Formula & Symmetry & Case & Functional & Remark & Result \\
\hline
TaMnIrAl & F$\bar{4}$3m & - & r2SCAN shifted to the HSE06 gap & - & refractive index at long wavelengths 4.38; electronic permittivity 19.2; refractive index at 589 nm 5.46; onset of direct absorption at 1 per μm 1.81 eV; computed onset above band gap 0.85 eV; onset of direct absorption at 10 per μm 2.19 eV \\
WMoSe$_4$ & P$\bar{6}$m2 & Se$_{Mo}$ & r2SCAN+rVV10 with HSE06 band edges & further charges may be stable & zero phonon line (electron capture at charge 0) 0.79 eV; relaxation energy (electron capture at charge 0) 0.05 eV; emission peak if radiative (electron capture at charge 0) 0.74 eV; emission width at 300 K (electron capture at charge 0) 0.12 eV \\
SrLaFeO4 & I4mm & - & HSE06 & - & magnetic moment 0.00 μB/atom \\
ZnAgRhH6 & F-43m & - & PET-OMAD-S (machine-learned potential) & without LO-TO splitting & highest zone-center phonon 2011 cm-1 \\